Computed values

compound	symmetry	method	modulus of rigidity [GPa]	modulus of elasticity in tension [GPa]
SbScSe3	Fddd	r2SCAN+rVV10	25	62